First-principles data

According to MACE-MPA-0 (machine-learned potential), Ti7In4 (R-3m) has a bulk modulus of 79 GPa.

According to r2SCAN+rVV10 and r2SCAN, BiCdO2Cl (P21/m) has an electron Frohlich coupling of 2.46, an electron polaron binding of 103 meV, an electron polaron mass of 1.1 m_e, a hole Frohlich coupling of 4.12, a hole polaron binding of 176 meV and a hole polaron mass of 5.4 m_e.